First-principles data

| Crystal | Symmetry | Method | Result |
|---|---|---|---|
| Ni12MoGe3 | P4/mmm | r2SCAN | germanium 4p occupation number per atom 3.1; germanium 4p band centre (filled states only, Fermi level at zero) -5.13 eV |
| GaNb3C2 | P6_3/mmc | r2SCAN | carbon 2p occupation number per atom 3.2; carbon 2p band centre (filled states only, Fermi level at zero) -4.63 eV |
| ScMgAu2 | Fm-3m | r2SCAN | scandium 3d occupation number per atom 2.0; scandium 3d band centre (filled states only, Fermi level at zero) -2.43 eV; gold 5d occupation number per atom 9.7; gold 5d band centre (filled states only, Fermi level at zero) -5.09 eV |
| K2CuCr2O8·2H2O | P-1 | r²SCAN+U | potassium 3p occupation number per atom 6.0; K 3p-band center vs. VBM (occupied states) -10.81 eV; copper 3d occupation number per atom 9.1; Cu 3d-band center vs. VBM (occupied states) -3.08 eV; chromium 3d occupation number per atom 3.9; Cr 3d-band center vs. VBM (occupied states) -3.57 eV |
| CoRh4Zn2Ge | P4/mmm | r2SCAN | germanium 4s occupation number per atom 1.4; germanium 4s band centre (filled states only, Fermi level at zero) -9.95 eV; germanium 4p occupation number per atom 2.9; germanium 4p band centre (filled states only, Fermi level at zero) -4.81 eV |
| SnTiNiSe3 | P2_1/m | r²SCAN+rVV10 | nickel 3d occupation number per atom 8.9; nickel 3d band centre (filled states only, Fermi level at zero) -1.91 eV; titanium 3d occupation number per atom 2.7; titanium 3d band centre (filled states only, Fermi level at zero) -3.04 eV; tin 5s occupation number per atom 1.9; tin 5s band centre (filled states only, Fermi level at zero) -6.49 eV |
| CoMn3P2 | Pmc2_1 | r2SCAN | manganese 3d occupation number per atom 5.8; manganese 3d band centre (filled states only, Fermi level at zero) -2.68 eV; cobalt 3d occupation number per atom 8.0; cobalt 3d band centre (filled states only, Fermi level at zero) -2.30 eV; phosphorus 3p occupation number per atom 3.9; phosphorus 3p band centre (filled states only, Fermi level at zero) -5.44 eV |
| CuRh2Ni5 | I4/mmm | r2SCAN | nickel 3d occupation number per atom 8.8; nickel 3d band centre (filled states only, Fermi level at zero) -2.12 eV; rhodium 4d occupation number per atom 8.3; rhodium 4d band centre (filled states only, Fermi level at zero) -3.18 eV; copper 3d occupation number per atom 9.7; copper 3d band centre (filled states only, Fermi level at zero) -2.96 eV |
| RbTi2(PO4)3 | R-3c | r2SCAN | oxygen 2p occupation number per atom 5.0; O 2p-band center vs. VBM (occupied states) -2.83 eV |
| Au4BaGe12 | Im-3 | r2SCAN | germanium 4p occupation number per atom 2.7; germanium 4p band centre (filled states only, Fermi level at zero) -3.20 eV |
| Zn4PtNi3 | Pmmm | r2SCAN | nickel 3d occupation number per atom 9.1; nickel 3d band centre (filled states only, Fermi level at zero) -1.61 eV; platinum 5d occupation number per atom 9.3; platinum 5d band centre (filled states only, Fermi level at zero) -3.68 eV; zinc 3d occupation number per atom 10; zinc 3d band centre (filled states only, Fermi level at zero) -7.42 eV |
| AuHf4C2As | P-6m2 | r2SCAN | hafnium 5d occupation number per atom 2.9; gold 5d occupation number per atom 9.5; gold 5d band centre (filled states only, Fermi level at zero) -5.01 eV; carbon 2p occupation number per atom 3.4; carbon 2p band centre (filled states only, Fermi level at zero) -3.52 eV; arsenic 4s occupation number per atom 1.5 |
| SrCuPu2N4 | Cmcm | r2SCAN | copper 3d occupation number per atom 9.4; copper 3d band centre (filled states only, Fermi level at zero) -3.12 eV; plutonium 6d occupation number per atom 1.8; plutonium 6d band centre (filled states only, Fermi level at zero) -3.36 eV; plutonium 5f occupation number per atom 4.9; plutonium 5f band centre (filled states only, Fermi level at zero) -1.51 eV |
| K2Yb2BiP | P4mm | r²SCAN+rVV10 | potassium 3p occupation number per atom 6.0; K 3p-band center vs. VBM (occupied states) -15.95 eV; ytterbium 5d occupation number per atom 1.6; ytterbium 4f occupation number per atom 13.8; Yb 4f-band center vs. VBM (occupied states) -0.08 eV; bismuth 6s occupation number per atom 1.6 |
| K2Sb4O11 | C2/m | r2SCAN | potassium 3p occupation number per atom 6.0; K 3p-band center vs. VBM (occupied states) -11.43 eV; antimony 5s occupation number per atom 0.7; Sb 5s-band center vs. VBM (occupied states) -7.83 eV; antimony 5p occupation number per atom 1.1; Sb 5p-band center vs. VBM (occupied states) -4.28 eV |
| ZnPt9Fe2 | P4/mmm | r2SCAN | iron 3d occupation number per atom 6.4; iron 3d band centre (filled states only, Fermi level at zero) -4.14 eV; platinum 5d occupation number per atom 9.0; platinum 5d band centre (filled states only, Fermi level at zero) -3.56 eV; zinc 3d occupation number per atom 10; zinc 3d band centre (filled states only, Fermi level at zero) -7.13 eV |
| GaAu6Mn2 | P4_2/mnm | r2SCAN | manganese 3d occupation number per atom 5.5; manganese 3d band centre (filled states only, Fermi level at zero) -3.55 eV; gold 5d occupation number per atom 9.7; gold 5d band centre (filled states only, Fermi level at zero) -4.95 eV; gallium 4s occupation number per atom 1.4; gallium 4s band centre (filled states only, Fermi level at zero) -7.21 eV |
| Y6AsSe5 | C2/m | r2SCAN | yttrium 4d occupation number per atom 2.2; arsenic 4s occupation number per atom 1.4; arsenic 4s band centre (filled states only, Fermi level at zero) -11.84 eV; arsenic 4p occupation number per atom 3.9; arsenic 4p band centre (filled states only, Fermi level at zero) -3.68 eV; selenium 4p occupation number per atom 4.6 |
| Ir2Mg4B3 | C2/m | r2SCAN | iridium 5d occupation number per atom 8.2; iridium 5d band centre (filled states only, Fermi level at zero) -3.54 eV; boron 2p occupation number per atom 3.0; boron 2p band centre (filled states only, Fermi level at zero) -4.01 eV |
| GaMg2Ba2 | C2/c | r2SCAN | barium 5p occupation number per atom 6.0; barium 5p band centre (filled states only, Fermi level at zero) -14.21 eV; gallium 4s occupation number per atom 1.7; gallium 4s band centre (filled states only, Fermi level at zero) -5.73 eV; gallium 4p occupation number per atom 3.7; gallium 4p band centre (filled states only, Fermi level at zero) -1.34 eV |
| LaPtAu | Pmma | r2SCAN | lanthanum 5d occupation number per atom 2.1; lanthanum 5d band centre (filled states only, Fermi level at zero) -3.12 eV; lanthanum 4f occupation number per atom 0.2; lanthanum 4f band centre (filled states only, Fermi level at zero) -2.66 eV; platinum 5d occupation number per atom 9.0; platinum 5d band centre (filled states only, Fermi level at zero) -3.09 eV |